Calculated properties

* C10H10Cd2N4O10 [P21/c]: r2SCAN+rVV10 G 12.8 GPa, modulus of elasticity in tension 33.6 GPa, transverse contraction ratio 0.32, ρ_calc 2.70 g/cm3, bulk modulus (K) 25.4 GPa, universal elastic anisotropy (A_U) 2.2
* double perovskite YNMO: r2SCAN G 93 GPa, modulus of elasticity in tension 240 GPa
* Li2TeS3 [P21/c]: r2SCAN G 19.1 GPa, modulus of elasticity in tension 46.0 GPa, transverse contraction ratio 0.20, ρ_calc 3.19 g/cm3, bulk modulus (K) 25.8 GPa, universal elastic anisotropy (A_U) 0.07
* lithium hexafluorohafnate [P-31m]: r2SCAN G 43 GPa, modulus of elasticity in tension 106 GPa
* YAlSe3 [Pm]: r2SCAN+rVV10 G 19 GPa, modulus of elasticity in tension 47 GPa
* LaAl2C2 [P-3m1]: r2SCAN G 116 GPa, modulus of elasticity in tension 274 GPa, transverse contraction ratio 0.18, ρ_calc 5.14 g/cm3, bulk modulus (K) 141 GPa, universal elastic anisotropy (A_U) 0.08
* Sr4HfTiO8 [P4/mbm]: r2SCAN G 72 GPa, modulus of elasticity in tension 182 GPa
* WMo2Re [Fm-3m]: r2SCAN G 146 GPa, modulus of elasticity in tension 379 GPa
* Ag2MgF4 [I4/mmm]: r2SCAN G 13.0 GPa, modulus of elasticity in tension 37.1 GPa, transverse contraction ratio 0.42, ρ_calc 5.70 g/cm3, bulk modulus (K) 80.2 GPa, universal elastic anisotropy (A_U) 19
* Ta5W4Mn [P4/mmm]: r2SCAN G 89.5 GPa, modulus of elasticity in tension 241 GPa, transverse contraction ratio 0.34, ρ_calc 17.3 g/cm3, bulk modulus (K) 256 GPa, universal elastic anisotropy (A_U) 0.18
* HgBiAs [P3m1]: r2SCAN G 10 GPa, modulus of elasticity in tension 25 GPa
* Fe13Ga3 [Amm2]: r2SCAN G 64 GPa, modulus of elasticity in tension 168 GPa
* Sr2PtCuIn4 [Amm2]: r2SCAN G 28.2 GPa, modulus of elasticity in tension 71.6 GPa, transverse contraction ratio 0.27, ρ_calc 7.55 g/cm3, bulk modulus (K) 48.5 GPa, universal elastic anisotropy (A_U) 0.85
* ScAuZnAl [F-43m]: r2SCAN G 37.3 GPa, modulus of elasticity in tension 101 GPa, transverse contraction ratio 0.35, ρ_calc 8.24 g/cm3, bulk modulus (K) 114 GPa, universal elastic anisotropy (A_U) 2.0
* CaAu3Ga [Pa-3]: r2SCAN G 30.1 GPa, modulus of elasticity in tension 78.9 GPa, transverse contraction ratio 0.31, ρ_calc 12 g/cm3, bulk modulus (K) 69.2 GPa, universal elastic anisotropy (A_U) 0.39
* Sr2PdCuP2 [P-6m2]: r2SCAN G 43.8 GPa, modulus of elasticity in tension 110 GPa, transverse contraction ratio 0.26, ρ_calc 5.26 g/cm3, bulk modulus (K) 74.3 GPa, universal elastic anisotropy (A_U) 0.18
* Ba4GaSbO8 [Cmmm]: r2SCAN G 48.8 GPa, modulus of elasticity in tension 126 GPa, transverse contraction ratio 0.29, ρ_calc 6.54 g/cm3, bulk modulus (K) 98.6 GPa, universal elastic anisotropy (A_U) 0.29
* TiNbB2 [Amm2]: r2SCAN G 198 GPa, modulus of elasticity in tension 468 GPa
* Laves phase Ti2Ni3Si: PBEsol G 110 GPa, modulus of elasticity in tension 280 GPa
* CaGd2ThAs4 [P2/m]: r2SCAN+rVV10 G 50 GPa, modulus of elasticity in tension 124 GPa
* VP2O6 [C2/c]: r2SCAN+U G 54.9 GPa, modulus of elasticity in tension 137 GPa, transverse contraction ratio 0.24, ρ_calc 3.30 g/cm3, bulk modulus (K) 87.3 GPa, universal elastic anisotropy (A_U) 1.1
* Ba2AlCrTe5 [Cmc21]: r2SCAN+rVV10 G 17.4 GPa, modulus of elasticity in tension 44.5 GPa, transverse contraction ratio 0.28, ρ_calc 5.48 g/cm3, bulk modulus (K) 32.7 GPa, universal elastic anisotropy (A_U) 0.96
* tantalum diarsenide [C2/m]: r2SCAN G 106 GPa, modulus of elasticity in tension 255 GPa, transverse contraction ratio 0.20, ρ_calc 10.1 g/cm3, bulk modulus (K) 143 GPa, universal elastic anisotropy (A_U) 0.26; vs experiment: density 10.34 g/cm³ (NbAs2 type, X-ray density, X-ray diffraction)
* Cu2SiS3 [Cmc21]: r2SCAN G 40 GPa, modulus of elasticity in tension 104 GPa
* PtB [P-1]: r2SCAN G 74.8 GPa, modulus of elasticity in tension 202 GPa, transverse contraction ratio 0.35, ρ_calc 14.5 g/cm3, bulk modulus (K) 204 GPa, universal elastic anisotropy (A_U) 4.0; vs experiment: PtB (hexagonal, P63/mmc): density 17.25 g/cm³ (theoretical density)
* Ba2CrZrO6 [I4/mmm]: r2SCAN+U G 107 GPa, modulus of elasticity in tension 266 GPa, transverse contraction ratio 0.24, ρ_calc 6.40 g/cm3, bulk modulus (K) 170 GPa, universal elastic anisotropy (A_U) 0.01
* WMnPd6 [P4/mmm]: r2SCAN G 89.7 GPa, modulus of elasticity in tension 233 GPa, transverse contraction ratio 0.30, ρ_calc 12.2 g/cm3, bulk modulus (K) 194 GPa, universal elastic anisotropy (A_U) 0.43
* Co4Ni5 [I4/mmm]: r2SCAN G 91.4 GPa, modulus of elasticity in tension 241 GPa, transverse contraction ratio 0.32, ρ_calc 9.22 g/cm3, bulk modulus (K) 220 GPa, universal elastic anisotropy (A_U) 2.5
* Zn2PI [Pna21]: r2SCAN+rVV10 G 20 GPa, modulus of elasticity in tension 53 GPa
* Ba2La(CO3)3F [P21/m]: r2SCAN G 32.7 GPa, modulus of elasticity in tension 85.1 GPa, transverse contraction ratio 0.30, ρ_calc 4.66 g/cm3, bulk modulus (K) 69.7 GPa, universal elastic anisotropy (A_U) 0.58
* LaMg5Rh2 [Immm]: r2SCAN G 26.2 GPa, modulus of elasticity in tension 68.9 GPa, transverse contraction ratio 0.31, ρ_calc 4.57 g/cm3, bulk modulus (K) 60.8 GPa, universal elastic anisotropy (A_U) 0.80
* Ba2AuGe [Cmcm]: r2SCAN G 13.4 GPa, modulus of elasticity in tension 34.5 GPa, transverse contraction ratio 0.28, ρ_calc 6.33 g/cm3, bulk modulus (K) 24.5 GPa, universal elastic anisotropy (A_U) 1.7